Computed values

Within PET-OMAD-S (machine-learned potential), Ba2HfZrP4 (P4mm, No. 99) is found to have a unit-cell volume (8 atoms) of 220.6 Å³ and a volume per atom of 27.57 Å³.

Gd3MnO7 (Cmcm) was studied in r²SCAN, where its volume of the conventional unit cell equals 547.4 Å³ and its number of atoms in the cell equals 44.

US2I2 (C2/m, No. 12) was studied in r²SCAN+rVV10, where its unit-cell volume equals 697.2 Å³, its number of formula units Z equals 4 and its volume per atom equals 34.86 Å³.

Within LDA, Mg2AlTaO6 (P4/mmm, No. 123) is found to have a cell volume V (Z = 1) of 108.8 Å³.

Hg3I (Cmmm) was studied in r²SCAN+rVV10, where its unit-cell volume equals 247.1 Å³ and its number of atoms in the cell equals 8.

CdSbS2Cl (C2/m, No. 12) was studied in r²SCAN+D3(BJ)-ATM, where its unit cell volume (Z = 4) equals 474.1 Å³.

Within GGA-PBEsol, LuScTcAu (P4/nmm) is found to have a cell volume V of 147.6 Å³ and a number of atoms in the cell of 8.

Within PBE+U, LiFeMo2O8 (P-1, No. 2) is found to have a cell volume (Z = 2) of 337.2 Å³ and a volume per atom of 14.05 Å³.